Simulation summary

crystal, symmetry, case, method, result
Cu(O₂)(SeO₃), No. 19, -, r2SCAN, total magnetic moment per atom 0.00 Bohr magnetons per atom
C₂₂H₂₂MnN₈O₆S₂, No. 2, -, r²SCAN+rVV10, manganese electric field gradient (V_zz) 6.06 ×10²¹ V/m²; EFG asymmetry (Mn) 0.03; absolute value of eQV_zz/h at the manganese nucleus 48.3 MHz; highest ν_NQR(Mn) 14.5 MHz; sulfur electric field gradient (V_zz) 1.02 ×10²¹ V/m²; EFG asymmetry (S) 0.73
Cs₃Au₂Br, No. 71, -, LAK, harmonic mean of the directional hole effective masses 1.039 m_0
ZrTaFe₂Ir₂Ga₂, No. 115, -, PBEsol, mean atomic volume 14.3 Å3/atom
CaRhCl₆, No. 148, -, r2SCAN, unit cell dimension a 6.234 angstrom; length of lattice vector c 17.00 angstrom; ρ_calc 3.097 g/cm³; average nearest-neighbour interatomic distance 2.380 angstrom; shortest Rh–X distance (X in the first shell) 2.324 angstrom; maximum distance from Rh to its first-shell neighbors 2.324 angstrom
CaAgTeBr, No. 166, -, r²SCAN+rVV10, mean atomic volume 29.1 Å3/atom
Cu₂Al₂SeS₃, No. 5, "V_Se, in the growth that favours it most", r²SCAN with HSE06 band edges, E_form (E_F at midgap) 2.47 eV
Zn₂SiO₅, No. 44, -, r2SCAN, splitting of the top two valence bands 0.86 eV
Pd₆AuAl₂, No. 69, -, r2SCAN, closest Pd–Al contact distance 2.61 angstrom; closest Pd–Au contact distance 2.69 angstrom
B19 ZrPd, -, -, r2SCAN, D(E_F) 0.90 per eV per atom
cristobalite-type boron phosphate, -, Cl_O, r²SCAN with HSE06 band edges, "ZPL (h⁺ capture at q = -1) 5.27 eV; relaxation energy E_rel (hole capture, initial charge -1) 1.42 eV; average phonon energy for hole capture in charge state -1 96 meV; classical barrier for nonradiative hole capture in charge state -1 2.61 eV; photoluminescence peak energy for radiative recombination of a valence-band hole with the defect in charge state -1 3.85 eV; PL band width W(300 K) for hole capture by the -1 state 0.89 eV"
γ-germanium nitride, No. 227, +1% uniaxial strain along [001], r2SCAN, mean atomic volume 9.9 Å3/atom
Y₂RuIn, No. 225, -, r2SCAN, mean atomic volume 22.9 Å3/atom
Sr₂Ir₂AlSi, No. 99, -, r2SCAN, Im ε_inter at ħω = 3 eV 7.5; Im ε_inter at ħω = 5 eV 4.6
MnB₂S₄O₁₆, No. 14, -, r²SCAN+U, closest S–O contact distance 1.42 angstrom; closest B–O contact distance 1.44 angstrom; closest Mn–O contact distance 2.14 angstrom
Na3AgGe, Cmcm, -, r2SCAN, mean atomic volume 23.3 Å3/atom
In5BP4Sb2, Pm, -, r²SCANh, calculated smallest direct gap 0.672 eV
Zr₃Ir₅, No. 65, -, r2SCAN, closest Zr–Ir contact distance 2.71 angstrom
HfRhAu₂, No. 129, -, r2SCAN, ρλ along the worst axis 12.9 ×10⁻¹⁶ Ω m²
R-3m Sb2Te2Se(0001) on R-3m GaGeTe(0001), -, -, r²SCAN+rVV10, work of separation per unit area 0.28 J m-2; d_min (film–substrate) 4.15 angstrom; interface dipole 0.05 eV
Ccce AuSn4(010) on Fm-3m PmPo(100), -, -, r²SCAN+rVV10, work of separation per unit area 1.19 J m-2; d_min (film–substrate) 2.83 angstrom; junction contact potential 1.05 eV
DyFe4Si2, Pnnm, -, r2SCAN, plasma energy ħω_p 3.09 eV; root-mean-square Fermi velocity 3.58 ×10⁵ m/s; product of electrical resistivity ρ and carrier mean free path λ 20.4 ×10⁻¹⁶ Ω m²; minimum plasma frequency 2.70 eV; largest intraband plasma frequency 3.38 eV; ρλ product along the best axis 18.5 ×10⁻¹⁶ Ω m²
PrAgSn, No. 186, hole-type charge carriers, HSE06, Seebeck coefficient S at T = 300 K and doping concentration 1e+18 cm⁻³ -17 μV/K; Seebeck coefficient S at T = 300 K and doping concentration 1e+19 cm⁻³ -17 μV/K; Seebeck coefficient S at T = 300 K and doping concentration 1e+20 cm⁻³ -14 μV/K; Seebeck coefficient S at T = 300 K and doping concentration 1e+21 cm⁻³ 14 μV/K
YRuGa3, Pm-3m, "Zn substituting for Ga (10-fold site), 1 in 18", r2SCAN, substitution energy 0.48 eV